SOGGA run on Zr6AlSnC2 (Fm-3m) finished: unit cell volume = 725.0 Å³, number of formula units Z = 4, volume per atom = 18.12 Å³
r2SCAN+rVV10 run on Sr3SnN (Pm-3m) finished: unit cell volume (5 atoms) = 141.6 Å³, volume per atom = 28.32 Å³
PBEsol run on Mn4Nb5Pd (C2/m, No. 12) finished: unit cell volume = 579.2 Å³, number of formula units Z = 4
r2SCAN run on NiSn3Y (Pbcm, No. 57) finished: unit cell volume = 451.4 Å³, number of formula units Z = 4
PBE run on GaIn2LuO6 (R3, No. 146) finished: unit cell volume (hexagonal axes, Z = 3) = 376.7 Å³
PBEsol run on Ru (Fm-3m) finished: unit cell volume (4 atoms) = 53.44 Å³
MACE-MPA-0 (machine-learned potential) run on Hf3MgP4 (Pm-3m, No. 221) finished: unit cell volume (Z = 1) = 143.5 Å³, volume per atom = 17.94 Å³
PET-MAD-S 1.6 (machine-learned potential) run on S6Ta3W (R3, No. 146) finished: unit cell volume (hexagonal axes) = 522.0 Å³, number of atoms in the cell = 30, volume per atom = 17.40 Å³
r2SCAN run on FeInO3 (R3m) finished: unit cell volume (hexagonal axes, 15 atoms) = 176.2 Å³
r2SCAN run on Cs2AlH5 (P4/mmm) finished: unit cell volume = 159.2 Å³, number of formula units Z = 1
r2SCAN run on K3NaCaAs2 (P-4m2) finished: unit cell volume (Z = 1) = 204.7 Å³
PBE run on BIn2P3 (I-4m2, No. 119) finished: unit cell volume = 249.0 Å³, number of atoms in the cell = 12, volume per atom = 20.75 Å³